Zn$_{2}$AuBa$_{8}$ (C2/m) by r2SCAN meta-GGA => Zn local moment -0.12 μ_B